First-principles data

HSE06 predicts that Ni7O8 in #225 has a total spin moment of 0.00 μB per formula unit.